Simulation summary

At the r2SCAN meta-GGA level, monoclinic Rh₂PtZn (space group Cm, #8) shows a reflectivity (450 nm) of 65 %, a reflectivity (550 nm) of 68 %, a reflectivity (633 nm) of 71 % and a reflectivity (650 nm) of 70 %.
At the HSE06 + spin-orbit coupling level, electron transport in chalcopyrite copper aluminum diselenide shows a Seebeck coefficient α for a doping density of 1e+18/cm³ at 300 K of -263 μV K⁻¹, a Seebeck coefficient α for a doping density of 1e+19/cm³ at 300 K of -99 μV K⁻¹ and a Seebeck coefficient α for a doping density of 1e+20/cm³ at 300 K of -26 μV K⁻¹.
At the SevenNet-0 (machine-learned potential) level, MnPd2 (space group C2/m) shows a Voigt–Reuss–Hill shear modulus of 32.35 GPa, a polycrystalline Young's modulus (Hill) of 88.19 GPa, a Hill-averaged Poisson ratio of 0.363, a polycrystalline P-wave velocity of 3.934 km s⁻¹, a speed of sound (shear waves, polycrystal) of 1.825 km s⁻¹ and a ΘD (elastic) of 246.7 K.
According to r2SCAN meta-GGA, orthorhombic Y₂CuGe₃ (space group Pmm2, #25) has a zz component of the Cu electric-field-gradient tensor in its principal axis system of 0.86 ×10²¹ V/m², an asymmetry parameter of the electric field gradient at Cu of 0.27, a size of the Cu NMR quadrupolar coupling CQ of 4.58 MHz and a highest-frequency Cu NQR line of 2.32 MHz.
According to DFT (PBEsol), ScPt2Si2 (space group P4/nmm) has an elastic stiffness c33 of 270.8 GPa, an elastic stiffness c44 of 58.20 GPa, a Hill-averaged Poisson ratio of 0.354, a polycrystalline P-wave velocity of 4.955 km s⁻¹, a speed of sound (shear waves, polycrystal) of 2.353 km s⁻¹ and a ΘD (elastic) of 313.1 K.
According to r2SCAN+rVV10, monoclinic SbP₅O₁₅ (space group P2₁/m, #11) has an average Bader volume of Sb of 8.5 Å³, an average Bader volume of P of 3.0 Å³ and an average Bader volume of O of 16.0 Å³.
At the r2SCAN meta-GGA level, monoclinic FeIr₅ (space group P2/m, #10) shows an unscreened plasma frequency of 5.56 eV, a Fermi velocity vF (rms) of 4.68 ×10⁵ m/s, an interconnect figure of merit ρλ of 8.33 ×10⁻¹⁶ Ω m², a smallest intraband plasma frequency of 3.90 eV, a highest plasma frequency ωp in any direction of 7.20 eV and a ρλ product along the best axis of 5.59 ×10⁻¹⁶ Ω m².
According to r2SCAN meta-GGA, Mg5Ga2Sn2 (space group Cmce) has a C_abs/V of a small sphere in water (400–700 nm) of 9.9 μm²/μm³ and a C_abs/V of a small sphere in water (700–1350 nm) of 2.2 μm²/μm³.
At the r2SCAN meta-GGA level, monoclinic Hf₄NiCuP₂ (space group Pm, #6) shows a volume per atom of 16.3 Å3/atom.
According to r2SCAN with HSE06 band edges, the V_S defect in triclinic Lu₅GaS₉ (space group P1̄, #2) (Wyckoff site 2i, x = 0.09, y = 0.98, z = 0.81) (remark: further charges may be stable) has a zero-phonon line for hole capture in charge state +1 of 1.77 eV, a lattice relaxation energy for hole capture by the +1 charge state of 0.71 eV, an average phonon energy ⟨ħω⟩ for hole trapping at a defect of charge +1 of 21 meV, a S (Huang–Rhys, lower bound) for h⁺ capture at q = +1 of 33.7, a classical activation barrier to radiationless hole capture at a centre of charge +1 of 0.40 eV and an emission peak energy for radiative hole capture in charge state +1 of 1.07 eV.
At the r2SCAN meta-GGA level, a (0 0 1) slab of orthorhombic ZrMnGe (space group Pnma, #62) (top layer half a plane of Mn, then Ge) shows a work function of 4.02 eV.
At the r2SCAN meta-GGA level, La15GdO24 (space group C2) shows a one-dimensional r.m.s. amplitude of vibration of lanthanum atoms at 0 K of 0.032 angstrom, a one-dimensional r.m.s. amplitude of vibration of gadolinium atoms at 0 K of 0.031 angstrom and a one-dimensional r.m.s. amplitude of vibration of oxygen atoms at 0 K of 0.060 angstrom.
According to r2SCAN shifted to the HSE06 gap + spin-orbit coupling, K2Ca2BiSb (space group P4mm) has a RI at 589 nm (polarization ⊥ c) of 3.29 and an index of refraction for c-polarized light (589 nm) of 3.24.
At the r2SCAN meta-GGA level, cubic NbFe₄Ga (space group F4̄3m, #216) (remark: metallic, and in good metals electrons carry most of the heat) shows a bulk-to-shear modulus ratio of 1.82, a speed of sound (longitudinal) of 5.81 km s⁻¹, a vt of 3.27 km s⁻¹, a mean sound velocity vm of 3.64 km s⁻¹, a ΘD of 459 K and a κL,min of 1.2 W/(m K).
At the r2SCAN+D3(BJ) level, triclinic C₆F₈O₄ (space group P1̄, #2) shows a volume per atom of 11.9 Å3/atom.
At the r2SCAN meta-GGA level, ErAl3 (space group Pm-3m) shows an average Bader volume of Er of 16.2 Å³ and an average Bader volume of Al of 19.4 Å³.
According to r2SCAN shifted to the HSE06 gap, hexagonal Ba₇H₁₂I₂ (space group P6̄, #174) has a refractive index extrapolated to infinite wavelength of 1.99, an electronic dielectric constant of 3.96, an optical constant n at 589 nm of 2.06, a Δn(λ → ∞) of 0.014, a birefringence Δn at 589 nm of 0.021 and a V-number of 19.
At the HSE06 hybrid DFT level, rhombohedral Pu₃AsO₃ (space group R3̄, #148) shows a theoretical bandgap of 0.07 eV.
According to MS-B86bl, orthorhombic Y₂Mn₄SnSi₃ (space group Amm2, #38) has a volume per atom of 16.9 Å3/atom.
According to r2SCAN with HSE06's shift, amorphous Ge30S39Se31 (remark: a learned potential made the glass) has an index of refraction (n) for 1550 nm light of 2.204.
At the r2SCAN+rVV10 level, Cs3Br2Cl (space group Immm) shows an energy above hull (E_hull) of 44 meV/atom, an E_coh per atom of 3.21 eV per atom and a theoretical density of 3.64 g/cm³.
At the r2SCAN+rVV10 level, NaCl(100) grown on Ba₃P₄(010) shows an interface separation energy of 0.303 J/m^2, a shortest interatomic distance across the interface of 2.94 angstrom and an interface dipole (ID) of 0.182 eV.
According to r2SCAN meta-GGA, ZnGe(SO4)3 (space group R3c) has a C11 of 103 GPa, a C12 of 28.6 GPa, a C13 of 77.0 GPa, a C33 of 187 GPa, a C44 of 57.0 GPa and a C14 of -14.4 GPa.
According to r2SCAN meta-GGA, monoclinic yttrium fluorosulfide (space group C2/m, #12) has a zz component of the F electric-field-gradient tensor in its principal axis system of -4.65 ×10²¹ V/m² and an asymmetry parameter of the electric field gradient at F of 0.12.
According to DFT-LDA, rhombohedral NpCo₂ (space group R3̄m, #166) has an E_f of -0.03 eV per atom.
According to r2SCAN meta-GGA, Rb3MgCd2F9 (space group P-3m1) has a conduction-band effective mass of 0.52 m0.
According to r2SCAN meta-GGA, rhombohedral YSb₅O₁₂ (space group R3̄m, #166) has an energy separation ΔE to the next valence band of 0.05 eV.
At the DFT (PBEsol) level, tetragonal GaAl₃N₂Sb₂ (space group P4̄m2, #115) shows an E_f of -0.56 eV per atom.
At the r2SCAN meta-GGA level, orthorhombic YPd₂Bi (space group Pmmn, #59) shows a reflectivity (450 nm) of 40 %, a reflectivity (550 nm) of 48 %, a reflectivity (633 nm) of 57 % and a reflectivity (650 nm) of 58 %.
At the r2SCAN meta-GGA level, trigonal SrRuTaO₆ (space group P312, #149) shows a bulk modulus of 104 GPa.
According to r2SCAN+rVV10, triclinic C₉H₈F₇NSi (space group P1̄, #2) has a 2p orbital population per N atom (occupied states) of 3.2, a centroid of the occupied N 2p PDOS (E_VBM = 0) of -3.52 eV, a 1s orbital population per H atom (occupied states) of 0.7, a centroid of the occupied H 1s PDOS (E_VBM = 0) of -5.22 eV, a 3p orbital population per Si atom (occupied states) of 1.0 and a centroid of the occupied Si 3p PDOS (E_VBM = 0) of -6.26 eV.
At the r2SCAN meta-GGA level, Ir2ZnB (space group Cmcm) shows a C11 of 423 GPa, a C12 of 223 GPa, a C13 of 144 GPa, a C22 of 260 GPa, a C23 of 183 GPa and a C33 of 533 GPa.